r2SCAN+rVV10 run on MgCa3Br2Cl6 [C2/m] finished: energy above the ground-state hull = 37 meV atom⁻¹, atomisation energy per atom = 4.11 eV per atom, density ρ = 2.64 g cm⁻³
LDA run on PoSbBr [P3m1], 2D sheet, 2-layer (remark: doubtful) finished: surface electron affinity = 6.36 eV
HSE06 run on Co2ZnGe2 [Pmmn] finished: largest sphere-integrated Co moment magnitude = 1.63 μ_B
r2SCAN+rVV10 run on HgMgCs2I6 [P1] finished: mean atomic volume = 45.9 Å³ per atom